Calculations on Pb on Bi's site in AgBi2Se3Cl (space group P21/m) (site 2e at 0.19 0.25 0.93) with r2SCAN+rVV10 with HSE06 band edges yield a transition level ε(0/1-) measured from the VBM of 0.00 eV and a transition level ε(0/1-) measured down from the CBM of 1.10 eV.

Calculations on a missing Nb atom in Li8TaNb7O24 (space group R3, #146) (site multiplicity 9, Wyckoff letter b, coordinates 0.17, 0.83, 0.11) with r2SCAN with HSE06 band edges (remark: further charges may be stable) yield a transition level ε(2+/0) measured from the VBM of 1.42 eV, a transition level ε(2+/0) measured down from the CBM of 3.62 eV, a transition level ε(0/5-) measured from the VBM of 2.44 eV and a transition level ε(0/5-) measured down from the CBM of 2.60 eV.

Calculations on a Sc-on-W antisite in Sc2W3O12 (scandium tungstate) (space group Pbcn, #60) (8d site (0.14, 0.4, 0.38)) with r2SCAN with HSE06 band edges (remark: further charges may be stable) yield a transition level ε(2+/1+) measured from the VBM of 2.08 eV, a transition level ε(2+/1+) measured down from the CBM of 3.67 eV, a transition level ε(1+/0) measured from the VBM of 2.15 eV, a transition level ε(1+/0) measured down from the CBM of 3.60 eV, a transition level ε(0/1-) measured from the VBM of 3.05 eV and a transition level ε(0/1-) measured down from the CBM of 2.70 eV.

With DFT-r2SCAN, we obtain for an Y–Sc defect pair (Y_Hf–Sc_Hf) in monoclinic hafnium oxide a transition level ε(0/2-) measured from the VBM of 0.33 eV.

With r2SCAN with HSE06 band edges, we obtain for Al on Zn's site in Zn2GeSiN4 (space group I-4) (site 2a at 0 0 0) a transition level ε(1+/0) measured from the VBM of 3.96 eV and a transition level ε(1+/0) measured down from the CBM of 0.04 eV.

With r2SCAN+rVV10 with HSE06 band edges, we obtain for Mg on In's site in AgInTe2 (space group I-42d) a transition level ε(0/1-) measured from the VBM of 0.03 eV and a transition level ε(0/1-) measured down from the CBM of 0.96 eV.

With DD-RSH-CAM, we obtain for a Te-on-Zn antisite in Zn3TeS2 (space group Cc, #9) (Wyck. 4a, frac. coords. 0.04 0.4 0.03) a transition level ε(2+/1+) measured from the VBM of 0.72 eV, a transition level ε(2+/1+) measured down from the CBM of 2.37 eV, a transition level ε(1+/0) measured from the VBM of 1.27 eV, a transition level ε(1+/0) measured down from the CBM of 1.82 eV, a transition level ε(0/1-) measured from the VBM of 2.03 eV and a transition level ε(0/1-) measured down from the CBM of 1.06 eV.

With r2SCAN with HSE06 band edges, we obtain for a Ba-on-Y antisite in double perovskite barium yttrium tantalate (space group Fm-3m, #225) (remark: further charges may be stable; The perfect crystal gains by a distortion that a defect or a carrier set off in another calculation, so it is probably unstable at 0 K, and these numbers are for the undistorted form) a transition level ε(0/1-) measured from the VBM of 1.11 eV and a transition level ε(0/1-) measured down from the CBM of 3.85 eV.

Calculations on interstitial C in Al7BN8 (space group Cm) with DD-RSH-CAM yield a transition level ε(1+/0) measured from the VBM of 3.14 eV, a transition level ε(1+/0) measured down from the CBM of 2.82 eV, a transition level ε(0/1-) measured from the VBM of 4.15 eV and a transition level ε(0/1-) measured down from the CBM of 1.81 eV.

With PBE0, we obtain for a N–N defect pair (N_O–N_O) in argutite (germanium dioxide) (remark: the host may rearrange around N_O–N_O(+4)) a transition level ε(4+/3+) measured from the VBM of 1.11 eV.

With DD-RSH-CAM, we obtain for interstitial Si in BaSi7P10 (space group P1, #1) (remark: further charges may be stable) a transition level ε(2+/1+) measured from the VBM of 1.27 eV, a transition level ε(2+/1+) measured down from the CBM of 0.11 eV, a transition level ε(1+/0) measured from the VBM of 1.35 eV and a transition level ε(1+/0) measured down from the CBM of 0.03 eV.

Calculations on Se vacancy in Al2Se3 (space group Cc) (site 4a at 0.14 0.42 0.36) with DD-RSH-CAM yield a transition level ε(2+/0) measured from the VBM of 1.09 eV, a transition level ε(2+/0) measured down from the CBM of 2.38 eV, a transition level ε(0/2-) measured from the VBM of 3.04 eV and a transition level ε(0/2-) measured down from the CBM of 0.43 eV.

With DFT-HSE06, we obtain for a N-for-Te substitution in ScSb3Te6 (space group R-3m, #166) (reduced coordinates (0.5, 0, 0), position 9e) a transition level ε(0/1-) measured from the VBM of 0.00 eV and a transition level ε(0/1-) measured down from the CBM of 1.02 eV.

With DFT-HSE06, we obtain for an I-for-Se substitution in BaSe2 (barium diselenide) (space group C2/c, #15) a transition level ε(1+/1-) measured from the VBM of 0.86 eV and a transition level ε(1+/1-) measured down from the CBM of 0.78 eV.

Calculations on Mn on Zr's site in Ba2ZrTiO6 (space group Fm-3m) with DFT-HSE06 yield a transition level ε(3+/1+) measured from the VBM of 0.68 eV, a transition level ε(3+/1+) measured down from the CBM of 3.19 eV, a transition level ε(1+/0) measured from the VBM of 0.74 eV, a transition level ε(1+/0) measured down from the CBM of 3.13 eV, a transition level ε(0/1-) measured from the VBM of 1.64 eV and a transition level ε(0/1-) measured down from the CBM of 2.22 eV.

Calculations on interstitial Nb in NbOF3 (niobium oxytrifluoride) (space group Cmcm, #63) with r2SCAN+rVV10 with HSE06 band edges (remark: further charges may be stable) yield a transition level ε(5+/4+) measured from the VBM of 3.10 eV.